Computed values

R-3m Bi2Se3 (0001) on an Ibam SiS2 (100) substrate
functional: r2SCAN+rVV10
separation work: 0.14 J/m^2
shortest film–substrate distance: 3.57 angstrom
interfacial dipole energy: 0.08 eV

Ni(111) on Ga2O3(100) (β-gallia structure)
functional: r2SCAN+rVV10
remark: this method failed a lab check: a work of adhesion's change between two substrates
ideal work of separation (W_sep): 1.20 J/m^2
W_adh (upper limit 2 × metal surface energy): 1.20 J/m^2
Young–Dupré contact angle: 121 deg